Calculated properties

PBEsol run on Cs₄MoS₄ in P-43m, no. 215 finished: theoretical density = 3.881 g cm⁻³, mean distance to the closest neighbouring atom = 2.822 Å, unit-cell parameter a = 6.864 Å, mean distance d_avg of the 7 nearest atoms from the Cs site = 3.555 Å
LDA run on VP₄(001) slab in C2/c, no. 15, slab thickness = 5.4 Å (remark: doubtful: it includes the strain energy of another functional's geometry) finished: surface energy = 1.2 J/m²
r²SCAN run on SrAg5Al2 in Immm finished: electric field gradient Vzz at Sr = -3.53 ×10²¹ V/m², EFG asymmetry (Sr) = 0.34, unsigned quadrupole coupling constant (QCC) of Sr = 26.1 MHz, highest nuclear quadrupole resonance frequency of strontium = 4.30 MHz, electric field gradient Vzz at Al = -1.94 ×10²¹ V/m², EFG asymmetry (Al) = 0.93
r²SCAN run on Eu2SiN3 in Cmce finished: theoretical density = 7.42 g cm⁻³, E_hull (compound itself excluded from the hull) = -143 meV per atom, cohesive energy Ec = 5.33 eV per atom, density of states at the Fermi level = 0.93 per eV per atom